First-principles data

crystal; symmetry; functional; remark; result
SrHfS3; Pnma; r2SCAN+rVV10; -; net moment per formula unit 0.00 μB
NaReN₂; P2₁/m, monoclinic; DFT-r2SCAN; -; magnetic moment per formula unit 0.00 μB
Ti₃InO; Pm-3m, cubic; DFT-HSE06; -; total spin moment 3.70 μB per formula unit
Ac₃P₂S; Immm, orthorhombic; r2SCAN+rVV10; -; net moment per formula unit 0.00 μB
Ga₂S₃ (gallium sesquisulfide); Cmc2₁, orthorhombic; DFT-r2SCAN; -; net magnetic moment 0.00 μB/formula unit
Sr₂MgOsO₆; I4/m, tetragonal; DFT-HSE06; -; total spin moment 0.00 μB/formula unit
Mg2FeTeO6; P1; r2SCAN+U; -; total magnetic moment 0.00 μB per formula unit
TiRu₂GeO₈; Immm, orthorhombic; DFT-PBEsol; -; total spin moment per formula unit 0.00 μB
CsCaCrF6; Imma; r2SCAN+U; -; total spin moment per formula unit 0.00 μB
Sc₂FeIn₈; P4/mmm, tetragonal; DFT-r2SCAN; -; total spin moment 0.00 μB/formula unit
D019 Fe₃Sn; -; DFT-PBEsol; -; magnetic moment 6.6 μB/formula unit
LiMn₂P₅O₁₆; Pc, monoclinic; r2SCAN+U; the magnetic order is undecided; magnetic moment per formula unit 8.00 μB
NaIF₆; Fm-3m, cubic; DFT-r2SCAN; -; net moment per formula unit 0.00 μB
TiPt₂; Immm, orthorhombic; DFT-r2SCAN; -; net magnetic moment per formula unit 0.00 μB
La₂SnTe; C2/c, monoclinic; DFT-r2SCAN; -; net magnetic moment 0.00 μB per formula unit
MgSc₃Ti₉N₁₄; R3, rhombohedral; DFT-r2SCAN; -; total magnetic moment 0.00 μB/formula unit
PbBi₂NiO₆; R3, rhombohedral; r2SCAN+U; -; magnetic moment 0.00 μB per formula unit
CrAu₅; C2/m, monoclinic; DFT (LDA); -; total spin moment 0.00 μB/formula unit
CaC2-type lutetium dicarbide; -; r2SCANh; -; magnetic moment 0.00 μB per formula unit
Sc₂Fe₅AlB₂; P4/mbm, tetragonal; DFT-r2SCAN; -; magnetic moment 7.63 μB per formula unit
DySBr; Pmmn, orthorhombic; r2SCAN+D3(BJ); other calculations of this phase find no net moment; magnetic moment per formula unit 5.00 μB
Na₂TaH₆; P-62m, hexagonal; DFT-r2SCAN; -; net moment per formula unit 0.00 μB
Sc₅Ga₆Al; Immm, orthorhombic; DFT-r2SCAN; -; magnetic moment 0.00 μB per formula unit
CaTiPd₂; P4/mmm, tetragonal; DFT-r2SCAN; -; magnetic moment 0.00 μB/formula unit
Th₂CoSi₃; P6/mmm, hexagonal; DFT-r2SCAN; -; total magnetic moment per formula unit 0.00 μB
NbSiO₄; I4₁/amd, tetragonal; DFT-r2SCAN; -; total spin moment 0.00 μB per formula unit
VNbO₄; P2/c, monoclinic; DFT-PBEsol; other calculations of this phase find no net moment; magnetic moment 2.00 μB per formula unit
CsRbNaSb; P-3m1; HSEsol; -; magnetic moment 0.00 μB/formula unit
Ba₂SmGaS₅; Ima2, orthorhombic; DFT-r2SCAN; 4f moments left out; net magnetic moment 0.00 μB per formula unit
LiFe₅O₈ (lithium pentaferrite); R3m, rhombohedral; r2SCAN+U; -; net magnetic moment 10.00 μB per formula unit
MnRu2Co; Imm2; DFT-PBE; another spin order may be lower; net moment per formula unit 4.55 μB
MgCoO3; Pm-3m; PBE+U; "doubtful; another spin order may be lower"; magnetic moment 2.48 μB/formula unit